DFT results

Formula; Symmetry; Method; Unit cell volume (Z = 2) [Å³]; Volume per atom [Å³]
Ti2NbPt3; Amm2; PET-OMat-S (machine-learned potential); 196.4; 16.37